Computed values

crystal & space group & case & functional & lowest optical phonon at the zone centre (negative if imaginary) [cm⁻¹] & mean electronic relative permittivity & long-wavelength refractive index (mean over directions) \\
\hline
Ba3 O7 Sn2 & Cmmm, orthorhombic & +2% biaxial strain in the (001) plane & PBEsol & 30.27 & 4.492 & 2.119 \\